Computed values

| crystal | space group | case | theory | result |
|---|---|---|---|---|
| B2 Bi1 Mn1 O6 | P-1, no. 2 | - | r²SCAN+U | constant-volume heat capacity at 50 K 29 J/(mol K); constant-volume heat capacity at 100 K 71 J/(mol K); constant-volume heat capacity at 200 K 128 J/(mol K); constant-volume heat capacity at 298 K 163 J/(mol K); constant-volume heat capacity at 600 K 214 J/(mol K); constant-volume heat capacity at 1000 K 234 J/(mol K) |
| Ba8 Ir1 Pt2 | C2/m, no. 12 | - | r2SCAN | E_hull 54 meV/atom; cohesive energy 3.60 eV/atom; DOS at EF 0.66 per eV per atom; bare Sommerfeld coefficient 17.1 mJ/(mol K²); ρ 5.39 g/cm3; spin-orbit-corrected formation energy per atom -0.398 eV/atom |
| Co5 In1 S8 | C2/m, no. 12 | - | PBEsol+DMFT | Sommerfeld coefficient 22.69 mJ/(mol K²) |
| ordered AlSb0.5As0.5 | P-4m2, no. 115 | - | r²SCAN+rVV10 | volume V at T = 300 K 25.98 Å3/atom; density at 300 K 4.01 g/cm3; static bulk modulus B0 66 GPa; bulk modulus (0 K) 65 GPa; bulk modulus (300 K) 64 GPa; heat capacity Cp at 300 K 44.8 J/(mol K) |
| melilite-type Ba2MnSi2O7 | - | - | r²SCAN+U | constant-volume heat capacity at 50 K 49 J/(mol K); constant-volume heat capacity at 100 K 108 J/(mol K); constant-volume heat capacity at 200 K 176 J/(mol K); constant-volume heat capacity at 298 K 217 J/(mol K); constant-volume heat capacity at 600 K 269 J/(mol K); constant-volume heat capacity at 1000 K 287 J/(mol K) |
| Co1 Fe3 Ta4 | I4/mmm, no. 139 | - | PBEsol+DMFT | Sommerfeld coefficient 64.872 mJ/(mol K²) |
| Ru3 W5 | Pm, no. 6 | - | PBEsol+DMFT | Sommerfeld coefficient 14.920 mJ/(mol K²) |
| Rb2 Se6 Ti1 U2 | C2/m, no. 12 | - | r²SCAN+rVV10 | E_hull 25 meV/atom; cohesive energy 4.70 eV/atom; DOS at EF 0.24 per eV per atom; bare Sommerfeld coefficient 6.3 mJ/(mol K²); ρ 5.61 g/cm3; spin-orbit-corrected formation energy per atom -1.529 eV/atom |
| CsCl-type ZrPd | - | - | r2SCAN | E_hull 103 meV/atom; cohesive energy 5.47 eV/atom; DOS at EF 1.08 per eV per atom; bare Sommerfeld coefficient 5.12 mJ/(mol K²); ρ 8.82 g/cm3 |
| Rh2 Ta3 V3 | R32, no. 155 | - | r2SCAN | E_hull 26 meV/atom; cohesive energy 6.44 eV/atom; DOS at EF 0.47 per eV per atom; bare Sommerfeld coefficient 8.96 mJ/(mol K²); ρ 12.3 g/cm3; spin-orbit-corrected formation energy per atom -0.346 eV/atom |
| ordered Mg0.25Cd0.75Te | I-42m, no. 121 | - | r2SCAN | softest optical mode frequency at q = 0 (negative if unstable) 39.17 cm-1; linear CTE α_avg (300 K) 5.476 ppm/K; mode-averaged Grüneisen parameter at T = 300 K 0.569; heat capacity at constant pressure (300 K) 48.42 J/(mol K); 298.15 K entropy 90.56 J/(mol K) |
| Hf2 Nb1 Zn1 | P4/mmm, no. 123 | - | r2SCAN | E_hull 70 meV/atom; cohesive energy 5.24 eV/atom; DOS at EF 1.06 per eV per atom; bare Sommerfeld coefficient 9.96 mJ/(mol K²); ρ 11.29 g/cm3; spin-orbit-corrected formation energy per atom -0.085 eV/atom |
| Cu1 Gd1 La1 O6 Ti1 | P2_1, no. 4 | - | a learned potential, harmonic, at constant volume, without any electrons' part, on a structure that the potential relaxed and DFT didn't | harmonic vibrational heat capacity at T = 298 K using a machine-learning force field (MLFF) 199 J/(mol K) |
| Sc3InN4 | Pmmm | - | PBEsol | softest optical mode frequency at q = 0 (negative if unstable) 125.4 cm-1; linear CTE α_avg (300 K) 8.560 ppm/K; mode-averaged Grüneisen parameter at T = 300 K 1.857; heat capacity at constant pressure (300 K) 158.72 J/(mol K); 298.15 K entropy 142.56 J/(mol K) |
| Co2 Cu3 Mo3 | R32, no. 155 | same cell size and shape as Mo3Ir2Cu3 | PBEsol+DMFT | Sommerfeld coefficient 31.168 mJ/(mol K²) |
| Mg3Y4Co2 | P2/m | -1.5% uniaxial strain along [100] | PBEsol+DMFT | Sommerfeld coefficient 22.068 mJ/(mol K²) |
| Cl2 Hg1 O2 Pb2 | C2/m, no. 12 | - | r²SCAN+rVV10 | lattice vibrational entropy at 50 K 53.9 J/(mol K); lattice vibrational entropy at 100 K 120.4 J/(mol K); lattice vibrational entropy at 200 K 212.1 J/(mol K); lattice vibrational entropy at 298 K 273.0 J/(mol K); lattice vibrational entropy at 600 K 389.2 J/(mol K); lattice vibrational entropy at 1000 K 476.7 J/(mol K) |
| ScHf3Zr2CuTe2 | Amm2 | element: Te | r²SCAN+rVV10, harmonic, at constant volume | lattice specific heat at 298 K in the harmonic approximation (r2SCAN) 214.2 J/(mol K) |
| Bi4 Ga1 Sr2 | I4/mmm, no. 139 | - | r²SCAN+rVV10 | E_hull 103 meV/atom; cohesive energy 2.97 eV/atom; DOS at EF 0.35 per eV per atom; bare Sommerfeld coefficient 5.81 mJ/(mol K²); ρ 7.81 g/cm3; spin-orbit-corrected formation energy per atom -0.540 eV/atom |
| Mg3PdZn | C2/m | - | r2SCAN | E_hull 58 meV/atom; cohesive energy 2.47 eV/atom; DOS at EF 0.27 per eV per atom; bare Sommerfeld coefficient 3.25 mJ/(mol K²); ρ 4.65 g/cm3 |
| Nb3 Se2 Te4 | C2/m, no. 12 | - | r²SCAN+rVV10, harmonic, at constant volume | lattice specific heat at 298 K in the harmonic approximation (r2SCAN) 213.3 J/(mol K) |
| Nb11 Ta1 | Immm, no. 71 | - | r2SCAN | E_hull 1 meV/atom; cohesive energy 6.56 eV/atom; DOS at EF 1.34 per eV per atom; bare Sommerfeld coefficient 37.9 mJ/(mol K²); ρ 9.23 g/cm3; spin-orbit-corrected formation energy per atom -0.001 eV/atom |
| Mg2 Ni1 Sn2 | C2/m, no. 12 | - | r2SCAN | E_hull 81 meV/atom; cohesive energy 3.08 eV/atom; DOS at EF 0.38 per eV per atom; bare Sommerfeld coefficient 4.50 mJ/(mol K²); ρ 5.53 g/cm3; spin-orbit-corrected formation energy per atom -0.162 eV/atom |
| Cu2RhSe4 | P2/m | - | PBEsol+DMFT | Sommerfeld coefficient 9.184 mJ/(mol K²) |